DFT results

r²SCAN run on Nb5Ge in Cmmm, neutral Nb vacancy (site 1 of 3), 24-atom cell (remark: doubtful: the result may have an error that comes from the set-up or the analysis) finished: mean radial displacement of the defect's first coordination shell (positive outward) = -0.070 Å